We ran DFT-HSE06 on H13 N3 O8 S2 (C2/c) and found that its theoretical band gap is 7.47 eV.

We ran DFT-PBEsol on Er_{Al} (site 2 of 5) in Al5 Ga3 N7 P1 (P3m1) (1-in-15 replacement) (remark: doubtful) and found that its total spin moment per cell is 2.441 μ_B and its maximum atom-resolved spin moment is 2.580 μ_B.